First-principles data

| crystal | space group | functional | result |
|---|---|---|---|
| cubic BeZn3S4 | #215 | MS2 | unit-cell volume (8 atoms) 145.5 Å³ |
| monoclinic ordered Cs0.5Rb0.5Ga0.5In0.5O2 | #10 | DFT (PBEsol) | unit-cell volume (8 atoms) 119.7 Å³; volume per atom 14.96 Å³ |